amorphous As25Ge7Sb6Te62 by r2SCAN+rVV10 (remark: a learned potential made the glass) -> vibrational entropy at 300 K 5.71 k_B per atom, zero-point energy 20.0 meV/atom
melt-quenched amorphous 25Na2O·75SiO2 by r2SCAN+rVV10 (remark: a learned potential made the glass) -> vibrational entropy at 300 K 2.13 k_B per atom, zero-point energy 89.4 meV/atom
melt-quenched amorphous SiO2–Al2O3–TiO2–B2O3 (50.3 mol% SiO2, 19.5 mol% Al2O3, 23.9 mol% TiO2, 6.3 mol% B2O3) by r2SCAN+rVV10 (remark: a learned potential made the glass) -> vibrational entropy at 300 K 1.74 k_B per atom, zero-point energy 97.2 meV/atom
melt-quenched amorphous Ga17Ge14Te12Se57 (at.%) by r2SCAN+rVV10 (remark: a learned potential made the glass) -> vibrational entropy at 300 K 4.88 k_B per atom, zero-point energy 26.9 meV/atom
melt-quenched amorphous Ge10Sb55Te26Se9 (at.%) by r2SCAN+rVV10 (remark: a learned potential made the glass) -> vibrational entropy at 300 K 5.72 k_B per atom, zero-point energy 19.2 meV/atom
melt-quenched amorphous Sb40Te8Se52 (at.%) by r2SCAN+rVV10 (remark: a learned potential made the glass) -> vibrational entropy at 300 K 5.52 k_B per atom, zero-point energy 21.0 meV/atom
melt-quenched amorphous Ge32As24Te44 (at.%) by r2SCAN+rVV10 (remark: a learned potential made the glass) -> vibrational entropy at 300 K 5.24 k_B per atom, zero-point energy 23.2 meV/atom
melt-quenched amorphous SnO2–In2O3–Al2O3 (81.7 mol% SnO2, 14.2 mol% In2O3, 4.1 mol% Al2O3) by r2SCAN+rVV10 (remark: a learned potential made the glass) -> vibrational entropy at 300 K 2.38 k_B per atom, zero-point energy 68.5 meV/atom
amorphous Ge12Se50Te38 by r2SCAN+rVV10 (remark: a learned potential made the glass) -> vibrational entropy at 300 K 5.50 k_B per atom, zero-point energy 22.5 meV/atom
amorphous Ge34Se43Te23 by r2SCAN+rVV10 (remark: a learned potential made the glass) -> vibrational entropy at 300 K 5.06 k_B per atom, zero-point energy 25.7 meV/atom
amorphous Ga51Si29W20 oxide by r2SCAN+rVV10 (remark: a learned potential made the glass) -> vibrational entropy at 300 K 2.25 k_B per atom, zero-point energy 82.3 meV/atom
amorphous Ba36Al35Hf29 oxide by r2SCAN+rVV10 (remark: a learned potential made the glass) -> vibrational entropy at 300 K 2.68 k_B per atom, zero-point energy 67.1 meV/atom
melt-quenched amorphous Al2O3–ZrO2 (85.2 mol% Al2O3, 14.8 mol% ZrO2) by r2SCAN+rVV10 (remark: a learned potential made the glass) -> vibrational entropy at 300 K 1.61 k_B per atom, zero-point energy 89.3 meV/atom
melt-quenched amorphous Si64N36 (2.550 g/cm3) by r2SCAN+rVV10 (remark: a learned potential made the glass) -> vibrational entropy at 300 K 1.70 k_B per atom, zero-point energy 88.4 meV/atom
a-Fe63Cr27B10 (at.%) by r²SCAN (remark: a learned potential made the glass) -> vibrational entropy at 300 K 3.36 k_B per atom, zero-point energy 41.6 meV/atom
melt-quenched amorphous Hf0.54Y0.38Al0.08O1.31N0.31 by r2SCAN+rVV10 (remark: a learned potential made the glass) -> vibrational entropy at 300 K 2.49 k_B per atom, zero-point energy 66.0 meV/atom
amorphous C95Si5 at 2.289 g/cm³ by r2SCAN+rVV10 (remark: a learned potential made the glass) -> vibrational entropy at 300 K 0.783 k_B per atom, zero-point energy 157 meV/atom
melt-quenched amorphous Al2O3–Na2O–SiO2 (58.2 mol% Al2O3, 23.6 mol% Na2O, 18.2 mol% SiO2) by r2SCAN+rVV10 (remark: a learned potential made the glass) -> vibrational entropy at 300 K 1.92 k_B per atom, zero-point energy 85.3 meV/atom
a-Cu64Y23Ti13 (at.%) by r²SCAN (remark: a learned potential made the glass) -> vibrational entropy at 300 K 4.52 k_B per atom, zero-point energy 26.8 meV/atom
amorphous Hf62Nb23Sc10Zr5 oxide by r2SCAN+rVV10 (remark: a learned potential made the glass) -> vibrational entropy at 300 K 2.37 k_B per atom, zero-point energy 69.1 meV/atom
a-Fe79Co7B14 (at.%) by r²SCAN (remark: a learned potential made the glass; some cells are partly ordered) -> vibrational entropy at 300 K 3.19 k_B per atom, zero-point energy 45.0 meV/atom
melt-quenched amorphous ZrO2–TiO2 (81 mol% ZrO2, 19 mol% TiO2) by r2SCAN+rVV10 (remark: a learned potential made the glass) -> vibrational entropy at 300 K 2.20 k_B per atom, zero-point energy 69.7 meV/atom
amorphous Ge19Se49S32 by r2SCAN+rVV10 (remark: a learned potential made the glass) -> vibrational entropy at 300 K 4.52 k_B per atom, zero-point energy 33.5 meV/atom
melt-quenched amorphous Ta2O5–GeO2–TiO2 (58.7 mol% Ta2O5, 27 mol% GeO2, 14.3 mol% TiO2) by r2SCAN+rVV10 (remark: a learned potential made the glass) -> vibrational entropy at 300 K 2.41 k_B per atom, zero-point energy 73.2 meV/atom
melt-quenched amorphous SiO2–ZrO2 (75 mol% SiO2, 25 mol% ZrO2) by r2SCAN+rVV10 (remark: a learned potential made the glass) -> vibrational entropy at 300 K 1.88 k_B per atom, zero-point energy 95.4 meV/atom
melt-quenched amorphous Hf0.69Sc0.31O1.27N0.38 by r2SCAN+rVV10 (remark: a learned potential made the glass) -> vibrational entropy at 300 K 2.39 k_B per atom, zero-point energy 67.7 meV/atom
melt-quenched amorphous SnO2–WO3–ZnO (69 mol% SnO2, 16 mol% WO3, 15 mol% ZnO) by r2SCAN+rVV10 (remark: a learned potential made the glass) -> vibrational entropy at 300 K 2.45 k_B per atom, zero-point energy 69.2 meV/atom
amorphous Si70B30 oxynitride with 31% N by r2SCAN+rVV10 (remark: a learned potential made the glass) -> vibrational entropy at 300 K 1.47 k_B per atom, zero-point energy 114 meV/atom
melt-quenched amorphous 12.1Na2O·13.5K2O·15.9BaO·4.3Al2O3·54.2P2O5 by r2SCAN+rVV10 (remark: a learned potential made the glass) -> vibrational entropy at 300 K 2.30 k_B per atom, zero-point energy 91.7 meV/atom
amorphous Co60Hf19Nb16Si5 by r²SCAN (remark: a learned potential made the glass) -> vibrational entropy at 300 K 4.01 k_B per atom, zero-point energy 32.3 meV/atom
melt-quenched amorphous Ga2O3–SnO2 (63.9 mol% Ga2O3, 36.1 mol% SnO2) by r2SCAN+rVV10 (remark: a learned potential made the glass) -> vibrational entropy at 300 K 2.30 k_B per atom, zero-point energy 70.8 meV/atom
melt-quenched amorphous Ta2O5–TiO2 (86.9 mol% Ta2O5, 13.1 mol% TiO2) by r2SCAN+rVV10 (remark: a learned potential made the glass) -> vibrational entropy at 300 K 2.43 k_B per atom, zero-point energy 72.1 meV/atom